DFT results

| formula | space group | system | theory | remark | result |
|---|---|---|---|---|---|
| NaLiIn2Te4 | I-4 | - | r2SCAN+D3(BJ) | - | lowest q = 0 optical phonon frequency ν_opt (minus sign if imaginary) 35.91 1/cm; mean clamped-ion dielectric constant 6.005; mean long-wavelength refractive index 2.450 |
| Ba3In2Sb4 | C2/m | - | r2SCAN+rVV10 | - | barium 5d density of states at the Fermi energy per eV per barium atom 0.051; indium 5s density of states at the Fermi energy per eV per indium atom 0.082; indium 5p density of states at the Fermi energy per eV per indium atom 0.061; antimony 5s density of states at the Fermi energy per eV per antimony atom 0.008; antimony 5p density of states at the Fermi energy per eV per antimony atom 0.11 |
| Ag2PbAuCl8 | P2/m | - | HSE06 hybrid DFT | - | largest unsigned sphere-projected magnetic moment among silver sites 0.19 μB; largest unsigned sphere-projected magnetic moment among chlorine sites 0.17 μB |
| C4H20B6N2O14 | P-1 | - | r2SCAN+rVV10 | - | O 2p orbital occupancy per atom 4.9; occupied O 2p band center relative to the valence band maximum -3.17 eV; N 2p orbital occupancy per atom 3.7; occupied N 2p band center relative to the valence band maximum -6.10 eV |
| ErCd2 | P6/mmm | - | r2SCAN meta-GGA | - | shear modulus G 35.8 GPa; elastic modulus (E) 90.7 GPa; negative ratio of transverse to axial strain 0.27; crystallographic density Dx 9.21 g/cm³; modulus of hydrostatic compression 62.2 GPa; universal anisotropy index A^U 0.36 |
| CaY4Au5 | P4/mmm | - | r2SCAN meta-GGA | - | ε2^inter(0.5 eV) 84; ε2^inter(0.75 eV) 44; ε2^inter(1 eV) 22; ε2^inter(1.25 eV) 9.9; ε2^inter(1.5 eV) 6.4; ε2^inter(2 eV) 5.2 |
| LiZnGaO3 | Cmc2_1 | - | HSE06 hybrid DFT | - | cell volume per atom 11.2 Å³ per atom |
| Mg2Zn5STe6 | R3m | - | rev-vdW-DF2 | doubtful: it includes the strain energy of another functional's geometry | enthalpy of formation -0.56 eV per atom |
| In2O(AsO4) | P-1 | n-type carriers | HSE06 with spin–orbit coupling | - | Seebeck coefficient (1e+18 cm⁻³ doping, 600 K) -573 μV K⁻¹; Seebeck coefficient (1e+19 cm⁻³ doping, 600 K) -375 μV K⁻¹; Seebeck coefficient (1e+20 cm⁻³ doping, 600 K) -186 μV K⁻¹; Seebeck coefficient (1e+21 cm⁻³ doping, 600 K) -51 μV K⁻¹ |
| MgMnF5 | P-1 | - | r2SCAN+U, with HSE06's ε∞ | - | ε(0) 5.7 |
| InGaP2 | Cm | In_{i}⁰, 32 atoms per supercell, pure elements as reference | MACE-MPA-0 (machine-learned potential) | - | ΔEf 2.71 eV |
| ZnSn2Sb2 | P222 | - | r2SCAN+rVV10 | - | enthalpy of formation -0.06 eV per atom |